DFT results

MgSe₄SnZn in I-4, tetragonal
functional: DFT-HSE06
computed bandgap: 1.92 eV